Computed values

| Compound | Symmetry | System | Theory | Energy in BEEF-vdW above the mixture of its competing phases [meV per atom] |
|---|---|---|---|---|
| GeAsTe | P-3m1 | compare: mixture | BEEF-vdW against the same mixture | 28 |
| AgPd₂H₂ | I4/mmm | compare: mixture | BEEF-vdW against the same mixture | 24 |